[r2SCAN+rVV10] Pb3Te2S (Immm): electron band mass = 0.19 mₑ
[r2SCAN + SOC] LaBiO4 (I41/a), positive charge carriers (holes): maximum S²σ/τ at room temperature = 18 ×10¹⁰ W/(m K² s), maximum S²σ/τ at 600 K = 19 ×10¹⁰ W/(m K² s), maximum S²σ/τ at 900 K = 19 ×10¹⁰ W/(m K² s)